{"formula": "RbSnBr3", "sg": "Pmc21", "xc": "r²SCAN+rVV10", "conventional cell volume (Z = 2) [Å³]": 368.7}
{"formula": "RuNi2Cu2", "sg": "C2/m", "xc": "DFT-PBEsol", "conventional cell volume [Å³]": 114.7, "number of formula units Z": 2}
{"formula": "intermetallic Ba2SrGa2", "sg": "P-3m1", "xc": "HISS+SOC", "conventional cell volume [Å³]": 195.1, "number of atoms in the cell": 5, "volume per atom [Å³]": 39.01}
{"formula": "MnPS3", "sg": "C2/m", "xc": "DFT (LDA)", "cell volume V [Å³]": 374.2, "number of atoms in the cell": 20, "volume per atom [Å³]": 18.71}